{"formula": "Mo2Co", "sg": "I4/mcm", "xc": "r2SCAN meta-GGA", "cell volume [Å³]": 166.8, "number of atoms in the cell": 12}
{"formula": "LiAlTi2O6", "sg": "P4/mmm", "xc": "DFT (PBE)", "cell volume (Z = 1) [Å³]": 111.2}
{"formula": "SiSSe", "sg": "Pmm2", "xc": "DFT-LDA", "cell volume (Z = 1) [Å³]": 64.80, "volume per atom [Å³]": 21.60}
{"formula": "Cs3Er(PO4)2", "sg": "P-3m1", "xc": "r2SCAN meta-GGA", "cell volume (Z = 1) [Å³]": 244.7}
{"formula": "WPd2NiGe2", "sg": "P-4m2", "xc": "DFT (PBEsol)", "cell volume [Å³]": 87.76, "number of atoms in the cell": 6, "volume per atom [Å³]": 14.63}
{"formula": "NaLiGa2Te4", "sg": "C2/c", "xc": "r2SCAN+rVV10", "cell volume [Å³]": 1917, "number of formula units Z": 8}
{"formula": "Ba2SrNb3O9", "sg": "P-3m1", "xc": "DFT (PBE)", "cell volume [Å³]": 207.8, "number of atoms in the cell": 15}
{"formula": "MgCd2ZnS3O", "sg": "Pm", "xc": "MACE-MPA-0 (machine-learned potential)", "cell volume (8 atoms) [Å³]": 176.0}
{"formula": "Zn4SSeTe2", "sg": "Cm", "xc": "Stillinger-Weber (force field)", "cell volume (16 atoms) [Å³]": 399.2}
{"formula": "PdCo2RhO6", "sg": "R3", "xc": "r2SCAN meta-GGA", "cell volume (hexagonal axes, Z = 3) [Å³]": 298.9}
{"formula": "NbSnS2Se2", "sg": "Cm", "xc": "PBE+D3(BJ)", "cell volume (12 atoms) [Å³]": 269.8}
{"formula": "CoAg", "sg": "P4/nmm", "xc": "EAM (force field)", "cell volume (4 atoms) [Å³]": 56.90, "volume per atom [Å³]": 14.22}
{"formula": "NiAs-type PtSn", "sg": "P63/mmc", "xc": "revPBE+D3", "cell volume [Å³]": 79.64, "number of formula units Z": 2}
{"formula": "anti-Ruddlesden–Popper Ca4As2O", "xc": "DFT-LDA", "cell volume (14 atoms) [Å³]": 301.7, "volume per atom [Å³]": 21.55}
{"formula": "CaCdTi4O8", "sg": "Amm2", "xc": "MACE-MPA-0 (machine-learned potential)", "cell volume (Z = 2) [Å³]": 313.3, "volume per atom [Å³]": 11.19}
{"formula": "germanium(IV) oxide", "sg": "P2_1/c", "xc": "DFT-LDA", "cell volume [Å³]": 328.5, "number of atoms in the cell": 24}
{"formula": "Sr2PdO3", "sg": "Immm", "xc": "CHGNet 0.3.0 (machine-learned potential)", "cell volume [Å³]": 186.8, "number of formula units Z": 2}
{"formula": "titanium(IV) oxide", "sg": "P6_222", "xc": "SevenNet-l3i5 (machine-learned potential)", "cell volume (Z = 3) [Å³]": 181.9, "volume per atom [Å³]": 20.21}
{"formula": "CoRh3", "sg": "P-6m2", "xc": "r2SCAN meta-GGA", "cell volume (4 atoms) [Å³]": 52.80}
{"formula": "La2ZnAl3", "sg": "R-3m", "xc": "HISS", "cell volume (hexagonal axes) [Å³]": 399.6, "number of atoms in the cell": 18, "volume per atom [Å³]": 22.20}
{"formula": "Ca4AlBi", "sg": "P4mm", "xc": "PET-MAD-S 1.6 (machine-learned potential)", "cell volume [Å³]": 198.9, "number of atoms in the cell": 6}
{"formula": "MgZnSeTe", "sg": "Cc", "xc": "HSE06 hybrid DFT", "cell volume [Å³]": 445.9, "number of formula units Z": 4}
{"formula": "L21 TaFe2Al", "xc": "WC", "cell volume (16 atoms) [Å³]": 202.1, "volume per atom [Å³]": 12.63}
{"formula": "CaAu2Zn9", "sg": "I4_1/amd", "xc": "r2SCAN meta-GGA", "cell volume (Z = 4) [Å³]": 783.8}
{"formula": "NaPtPS4", "sg": "I4/mcm", "xc": "PET-OMAD-S+D3(BJ) (machine-learned potential)", "cell volume [Å³]": 585.4, "number of formula units Z": 4}
{"formula": "HgZn3Te4", "sg": "Pmm2", "xc": "Stillinger-Weber (force field)", "cell volume (8 atoms) [Å³]": 237.0, "volume per atom [Å³]": 29.63}
{"formula": "TbVO4", "sg": "I41/amd", "xc": "PET-OMat-S (machine-learned potential)", "cell volume (Z = 4) [Å³]": 333.8, "volume per atom [Å³]": 13.91}
{"formula": "Ag3PSe4", "sg": "I-42m", "xc": "r2SCAN+rVV10", "cell volume (Z = 2) [Å³]": 394.9}
{"formula": "TaPt4", "sg": "I4/m", "xc": "DFT (PBEsol)", "cell volume (Z = 2) [Å³]": 153.4}
{"formula": "PtCu2Ga", "sg": "P4/mmm", "xc": "SCAN", "cell volume (Z = 1) [Å³]": 51.47, "volume per atom [Å³]": 12.87}
{"formula": "RhPCl2", "sg": "P3m1", "xc": "r2SCAN+rVV10", "cell volume (Z = 1) [Å³]": 78.75}
{"formula": "HfTiCSi", "sg": "R3m", "xc": "DFT (PBE)", "cell volume (hexagonal axes) [Å³]": 173.8, "number of formula units Z": 3, "volume per atom [Å³]": 14.48}